Compound	Space group	Method	Result
RbFeAs₂O₇	P1̄, triclinic	r²SCAN+U	EFG tensor eigenvalue Vzz for Fe 1.94 ×10²¹ V/m²; electric field gradient asymmetry η at the iron nucleus 0.30
Pd₅GeSi	P4/mmm, tetragonal	r2SCAN meta-GGA	EFG tensor eigenvalue Vzz for Ge -0.43 ×10²¹ V/m²; electric field gradient asymmetry η at the germanium nucleus 0.00; modulus of the germanium nuclear quadrupole coupling e²Qq/h 2.06 MHz; highest ν_NQR(Ge) 0.343 MHz; EFG tensor eigenvalue Vzz for Si -0.33 ×10²¹ V/m²; electric field gradient asymmetry η at the silicon nucleus 0.00
Sm3SbO7	Cmcm	r2SCAN meta-GGA	EFG tensor eigenvalue Vzz for Sb 14.0 ×10²¹ V/m²; electric field gradient asymmetry η at the antimony nucleus 0.31; modulus of the antimony nuclear quadrupole coupling e²Qq/h 184 MHz; highest ν_NQR(Sb) 54.3 MHz
Sc₆CP₂Se₃	C2/m, monoclinic	r2SCAN meta-GGA	EFG tensor eigenvalue Vzz for C -0.65 ×10²¹ V/m²; electric field gradient asymmetry η at the carbon nucleus 0.15; EFG tensor eigenvalue Vzz for P -0.31 ×10²¹ V/m²; electric field gradient asymmetry η at the phosphorus nucleus 0.94
Sr-Rh-Ga compound SrRh₂Ga₃	Cmcm, orthorhombic	r2SCAN meta-GGA	EFG tensor eigenvalue Vzz for Sr -4.73 ×10²¹ V/m²; electric field gradient asymmetry η at the strontium nucleus 0.90; modulus of the strontium nuclear quadrupole coupling e²Qq/h 34.9 MHz; highest ν_NQR(Sr) 5.42 MHz; EFG tensor eigenvalue Vzz for Rh -6.97 ×10²¹ V/m²; electric field gradient asymmetry η at the rhodium nucleus 0.29
V-Ru-Rh compound V₅Ru₂Rh	I4/mmm, tetragonal	r2SCAN meta-GGA	EFG tensor eigenvalue Vzz for Ru -8.73 ×10²¹ V/m²; electric field gradient asymmetry η at the ruthenium nucleus 0.45; modulus of the ruthenium nuclear quadrupole coupling e²Qq/h 97.1 MHz; highest ν_NQR(Ru) 28.1 MHz; EFG tensor eigenvalue Vzz for Rh -6.84 ×10²¹ V/m²; electric field gradient asymmetry η at the rhodium nucleus 0.00
Y(CO₃)₂	I4̄2d, tetragonal	r2SCAN meta-GGA	EFG tensor eigenvalue Vzz for Y -5.82 ×10²¹ V/m²; electric field gradient asymmetry η at the yttrium nucleus 0.00; EFG tensor eigenvalue Vzz for C 2.67 ×10²¹ V/m²; electric field gradient asymmetry η at the carbon nucleus 0.05
Ce2MgGe2	P4/mbm	r2SCAN meta-GGA	EFG tensor eigenvalue Vzz for Mg -0.24 ×10²¹ V/m²; electric field gradient asymmetry η at the magnesium nucleus 0.04; modulus of the magnesium nuclear quadrupole coupling e²Qq/h 1.15 MHz; highest ν_NQR(Mg) 0.346 MHz; EFG tensor eigenvalue Vzz for Ge -10.1 ×10²¹ V/m²; electric field gradient asymmetry η at the germanium nucleus 0.89
Ba-Pd-Pt compound Ba₁₂PdPt₅	C2/m, monoclinic	r²SCAN+rVV10	EFG tensor eigenvalue Vzz for Pd -1.21 ×10²¹ V/m²; electric field gradient asymmetry η at the palladium nucleus 0.01; modulus of the palladium nuclear quadrupole coupling e²Qq/h 19.2 MHz; highest ν_NQR(Pd) 5.77 MHz
zirconium nitride Zr₆N	P3̄1m, trigonal	r2SCAN meta-GGA	EFG tensor eigenvalue Vzz for Zr -8.42 ×10²¹ V/m²; electric field gradient asymmetry η at the zirconium nucleus 0.56; modulus of the zirconium nuclear quadrupole coupling e²Qq/h 35.8 MHz; highest ν_NQR(Zr) 10.2 MHz; EFG tensor eigenvalue Vzz for N -0.35 ×10²¹ V/m²; electric field gradient asymmetry η at the nitrogen nucleus 0.00
Sb(SeO3)F	P21/m	r²SCAN+rVV10	EFG tensor eigenvalue Vzz for Sb -35.2 ×10²¹ V/m²; electric field gradient asymmetry η at the antimony nucleus 0.18; modulus of the antimony nuclear quadrupole coupling e²Qq/h 462 MHz; highest ν_NQR(Sb) 138 MHz; EFG tensor eigenvalue Vzz for Se -35.1 ×10²¹ V/m²; electric field gradient asymmetry η at the selenium nucleus 0.10
strontium lead sulfide SrPb₂S₃	Immm, orthorhombic	r²SCAN+rVV10	EFG tensor eigenvalue Vzz for Sr -0.46 ×10²¹ V/m²; electric field gradient asymmetry η at the strontium nucleus 0.08; modulus of the strontium nuclear quadrupole coupling e²Qq/h 3.37 MHz; highest ν_NQR(Sr) 0.561 MHz; EFG tensor eigenvalue Vzz for Pb -2.42 ×10²¹ V/m²; electric field gradient asymmetry η at the lead nucleus 0.01
Ba-Ag-In-Ga compound Ba₂AgIn₄Ga₃	P4̄m2, tetragonal	r2SCAN meta-GGA	EFG tensor eigenvalue Vzz for Ba -3.73 ×10²¹ V/m²; electric field gradient asymmetry η at the barium nucleus 0.75; modulus of the barium nuclear quadrupole coupling e²Qq/h 21.3 MHz; highest ν_NQR(Ba) 11.6 MHz; EFG tensor eigenvalue Vzz for Ag -4.58 ×10²¹ V/m²; electric field gradient asymmetry η at the silver nucleus 0.00
C15H15Hf	P63/m	r²SCAN+rVV10	EFG tensor eigenvalue Vzz for Hf 0.00 ×10²¹ V/m²
Ta-Ni-Ir compound Ta₂Ni₉Ir	P1̄, triclinic	r2SCAN meta-GGA	EFG tensor eigenvalue Vzz for Ta 3.55 ×10²¹ V/m²; modulus of the tantalum nuclear quadrupole coupling e²Qq/h 272 MHz; highest ν_NQR(Ta) 53.6 MHz
Pt2Te3	R-3c	r²SCAN+rVV10	EFG tensor eigenvalue Vzz for Te -24.8 ×10²¹ V/m²; electric field gradient asymmetry η at the tellurium nucleus 0.02